First-principles data

With r2SCANh, we obtain for the calcium tin oxide Ca4Sn3O10 (Cmce) a unit cell volume of 920.0 Å³, a number of atoms in the cell of 68 and a volume per atom of 13.53 Å³.